With r2SCAN+U, we obtain for Ba2BiMnO6 (space group Fm-3m, No. 225) a modulus of the Mn atomic spin moment with SO coupling of 3.15 Bohr magnetons. Calculations on SrPuN2 (space group P63/mmc, No. 194) with r²SCAN yield a modulus of the Pu atomic spin moment with SO coupling of 3.58 Bohr magnetons, a modulus of the N atomic spin moment with SO coupling of 0.17 Bohr magnetons and a net spin moment with SOC of 3.85 μB per formula unit. With r²SCAN, we obtain for Ra2La4CuPtO10 (space group Cmmm) a modulus of the Cu atomic spin moment with SO coupling of 0.60 Bohr magnetons and a net spin moment with SOC of 1.00 μB per formula unit. Calculations on RbLaPuCl6 (space group P-31c) with r2SCAN+rVV10 yield a modulus of the Pu atomic spin moment with SO coupling of 5.16 Bohr magnetons and a net spin moment with SOC of 5.85 μB per formula unit.